DFT results

[r2SCAN] CuVF6 [P-1]: V quadrupolar coupling magnitude = 5.57 MHz, highest V NQR frequency = 1.18 MHz
[r2SCAN] Ca2MgCu3Ga4 [P-4m2]: Mg quadrupolar coupling magnitude = 2.95 MHz, highest Mg NQR frequency = 0.886 MHz
[r2SCAN] NaLi6SbO6 [R-3m]: Li quadrupolar coupling magnitude = 0.195 MHz, highest Li NQR frequency = 0.099 MHz, electric field gradient V_zz at Sb = 3.12 ×10²¹ V/m², asymmetry parameter η of the Sb EFG tensor = 0.00, Sb quadrupolar coupling magnitude = 40.9 MHz, highest Sb NQR frequency = 12.3 MHz
[r²SCAN+U] Ac3Cu2CoO9 [P-3m1]: Co quadrupolar coupling magnitude = 108 MHz, highest Co NQR frequency = 22.5 MHz
[r2SCAN] V5Ge2As [I4/mcm]: As quadrupolar coupling magnitude = 43.8 MHz, highest As NQR frequency = 21.9 MHz
[r2SCAN] Ti3CoN [Cmcm]: N quadrupolar coupling magnitude = 0.188 MHz, highest N NQR frequency = 0.169 MHz
[r²SCAN+rVV10] RbKCrS3 [C2/c]: K quadrupolar coupling magnitude = 2.25 MHz, highest K NQR frequency = 1.18 MHz, electric field gradient V_zz at Cr = -5.73 ×10²¹ V/m², asymmetry parameter η of the Cr EFG tensor = 0.69, Cr quadrupolar coupling magnitude = 20.8 MHz, highest Cr NQR frequency = 11.2 MHz
[r²SCAN+U] BaCaVF7 [P21/c]: Ca quadrupolar coupling magnitude = 2.49 MHz, highest Ca NQR frequency = 0.525 MHz, electric field gradient V_zz at V = -9.36 ×10²¹ V/m², asymmetry parameter η of the V EFG tensor = 0.35, V quadrupolar coupling magnitude = 11.8 MHz, highest V NQR frequency = 2.49 MHz
[r2SCAN] TiVCAs [P63mc]: As quadrupolar coupling magnitude = 77.1 MHz, highest As NQR frequency = 38.5 MHz
[r²SCAN+rVV10] Y4Sb2AsS [P2/m]: S quadrupolar coupling magnitude = 2.00 MHz, highest S NQR frequency = 1.15 MHz
[r²SCAN+U] CuPtAsO6 [C2/c]: As quadrupolar coupling magnitude = 31.0 MHz, highest As NQR frequency = 15.9 MHz
[r²SCAN+rVV10] Fr2PbBr2Cl2 [I4/mmm]: Br quadrupolar coupling magnitude = 69.8 MHz, highest Br NQR frequency = 34.9 MHz, electric field gradient V_zz at Cl = 7.89 ×10²¹ V/m², asymmetry parameter η of the Cl EFG tensor = 0.17, Cl quadrupolar coupling magnitude = 15.6 MHz, highest Cl NQR frequency = 7.83 MHz